We ran r2SCAN on AlIrRhY2 (space group No. 44) and found that its unscreened plasma energy ħω_pl is 3.5 eV, its vF,rms is 0.44 ×10⁶ m/s, its total density of states at EF (spin up + spin down) is 0.50 per eV per atom, its electron–phonon coupling constant λ is 0.52, its transport electron-phonon coupling constant is 0.46 and its phonon energy at 50% of the integrated transport EPC strength λtr is 13 meV.
When Nb2CTeSe (space group No. 156) is calculated with r2SCAN, the plasma energy ħω_p along a is 2.3 eV and the plasma energy along the c axis is 0.52 eV.
We ran r2SCAN on TaW (space group Fd-3m) and found that its unscreened plasma energy ħω_pl is 7.9 eV, its vF,rms is 0.74 ×10⁶ m/s, its total density of states at EF (spin up + spin down) is 0.72 per eV per atom, its electron–phonon coupling constant λ is 0.40, its transport electron-phonon coupling constant is 0.39 and its phonon energy at 50% of the integrated transport EPC strength λtr is 18 meV.
When cubic Laves phase Co2Y (space group No. 227) is calculated with PBEsol, the ħω_p (majority spin) is 2.5 eV, the majority-spin density of states at the Fermi level is 0.34 per eV per atom, the EPC constant λ (majority spin) is 0.24, the transport e-ph coupling strength of majority-spin electrons is 0.28, the minority-spin plasma energy is 1.9 eV and the minority-spin density of states at the Fermi level is 0.76 per eV per atom.
We ran PBEsol + SOC on Pb3Sr2 (space group No. 127) and found that its unscreened plasma energy ħω_pl is 3.0 eV, its vF,rms is 0.50 ×10⁶ m/s, its total density of states at EF (spin up + spin down) is 0.48 per eV per atom, its electron–phonon coupling constant λ is 0.64, its transport electron-phonon coupling constant is 0.65 and its phonon energy at 50% of the integrated transport EPC strength λtr is 4.9 meV.
When BaPtSn (space group P213) is calculated with PBEsol + SOC, the unscreened plasma energy ħω_pl is 2.1 eV, the vF,rms is 0.48 ×10⁶ m/s, the total density of states at EF (spin up + spin down) is 0.21 per eV per atom, the electron–phonon coupling constant λ is 0.19, the transport electron-phonon coupling constant is 0.18 and the phonon energy at 50% of the integrated transport EPC strength λtr is 7.9 meV.
When YNiAl (space group P-62m) is calculated with r2SCAN, the unscreened plasma energy ħω_pl is 4.1 eV, the vF,rms is 0.39 ×10⁶ m/s, the logarithmic average phonon frequency ω_log is 15 meV, the λ-weighted rms phonon frequency √⟨ω²⟩ is 19 meV, the electron-phonon coupling constant λ times mean square phonon energy is 190 meV² and the phonon energy at 50% of the integrated e-ph coupling strength λ is 16 meV.
We ran r2SCAN on C14 Laves phase Ru2Zr and found that its unscreened plasma energy ħω_pl is 2.9 eV, its vF,rms is 0.24 ×10⁶ m/s, its logarithmic average phonon frequency ω_log is 15 meV, its λ-weighted rms phonon frequency √⟨ω²⟩ is 18 meV, its electron-phonon coupling constant λ times mean square phonon energy is 270 meV² and its phonon energy at 50% of the integrated e-ph coupling strength λ is 16 meV.
We ran r2SCAN on Sn3PtBa (space group No. 107) and found that its plasma energy ħω_p along a is 4.5 eV and its plasma energy along the c axis is 3.7 eV.
We ran r2SCAN on Al4Ni2ZrSc (space group No. 38) and found that its unscreened plasma energy ħω_pl is 3.3 eV, its vF,rms is 0.51 ×10⁶ m/s, its logarithmic average phonon frequency ω_log is 23 meV, its λ-weighted rms phonon frequency √⟨ω²⟩ is 26 meV, its electron-phonon coupling constant λ times mean square phonon energy is 120 meV² and its phonon energy at 50% of the integrated e-ph coupling strength λ is 22 meV.
When CuYSb2 (space group No. 129) is calculated with PBEsol + SOC, the unscreened plasma energy ħω_pl is 4.9 eV, the vF,rms is 0.88 ×10⁶ m/s, the logarithmic average phonon frequency ω_log is 11 meV, the λ-weighted rms phonon frequency √⟨ω²⟩ is 14 meV, the electron-phonon coupling constant λ times mean square phonon energy is 64 meV² and the phonon energy at 50% of the integrated e-ph coupling strength λ is 14 meV.
When Bi3CuZr5 (space group No. 193) is calculated with r2SCAN, the unscreened plasma energy ħω_pl is 2.8 eV, the vF,rms is 0.38 ×10⁶ m/s, the logarithmic average phonon frequency ω_log is 13 meV, the λ-weighted rms phonon frequency √⟨ω²⟩ is 16 meV, the electron-phonon coupling constant λ times mean square phonon energy is 80 meV² and the phonon energy at 50% of the integrated e-ph coupling strength λ is 14 meV.
When ScTeS (space group No. 63) is calculated with r2SCAN, the plasma energy ħω_p along a is 1.4 eV, the ωp (E ∥ b) is 1.5 eV and the plasma energy along the c axis is 5.9 eV.
We ran PBEsol + SOC on PbPt5Si (space group No. 123) and found that its unscreened plasma energy ħω_pl is 2.3 eV, its vF,rms is 0.43 ×10⁶ m/s, its logarithmic average phonon frequency ω_log is 9.9 meV, its λ-weighted rms phonon frequency √⟨ω²⟩ is 14 meV, its electron-phonon coupling constant λ times mean square phonon energy is 33 meV² and its phonon energy at 50% of the integrated e-ph coupling strength λ is 10 meV.
When SnZnTb (space group No. 194) is calculated with r2SCAN, the plasma energy ħω_p along a is 2.6 eV and the plasma energy along the c axis is 1.6 eV.
When D019 Ir3Mo is calculated with r2SCAN, the unscreened plasma energy ħω_pl is 5.6 eV, the vF,rms is 0.55 ×10⁶ m/s, the total density of states at EF (spin up + spin down) is 0.57 per eV per atom, the electron–phonon coupling constant λ is 0.40, the transport electron-phonon coupling constant is 0.41 and the phonon energy at 50% of the integrated transport EPC strength λtr is 19 meV.
We ran r2SCAN on AgCu3 (space group No. 123) and found that its unscreened plasma energy ħω_pl is 8.7 eV, its vF,rms is 1.16 ×10⁶ m/s, its total density of states at EF (spin up + spin down) is 0.28 per eV per atom, its electron–phonon coupling constant λ is 0.16, its transport electron-phonon coupling constant is 0.16 and its phonon energy at 50% of the integrated transport EPC strength λtr is 14 meV.
We ran r2SCAN on V-phase AlSc2Si2 and found that its unscreened plasma energy ħω_pl is 3.3 eV, its vF,rms is 0.49 ×10⁶ m/s, its logarithmic average phonon frequency ω_log is 28 meV, its λ-weighted rms phonon frequency √⟨ω²⟩ is 32 meV, its electron-phonon coupling constant λ times mean square phonon energy is 280 meV² and its phonon energy at 50% of the integrated e-ph coupling strength λ is 27 meV.
When Pd5Sc4Y (space group No. 123) is calculated with r2SCAN, the unscreened plasma energy ħω_pl is 5.3 eV, the vF,rms is 0.62 ×10⁶ m/s, the total density of states at EF (spin up + spin down) is 0.53 per eV per atom, the electron–phonon coupling constant λ is 0.30, the transport electron-phonon coupling constant is 0.35 and the phonon energy at 50% of the integrated transport EPC strength λtr is 9.4 meV.
We ran r2SCAN on Y3As2S (space group Immm) and found that its plasma energy ħω_p along a is 4.2 eV, its ωp (E ∥ b) is 4.4 eV and its plasma energy along the c axis is 4.3 eV.
We ran r2SCAN on InSc2N (space group No. 194) and found that its unscreened plasma energy ħω_pl is 4.3 eV, its vF,rms is 0.47 ×10⁶ m/s, its logarithmic average phonon frequency ω_log is 23 meV, its λ-weighted rms phonon frequency √⟨ω²⟩ is 33 meV, its electron-phonon coupling constant λ times mean square phonon energy is 360 meV² and its phonon energy at 50% of the integrated e-ph coupling strength λ is 27 meV.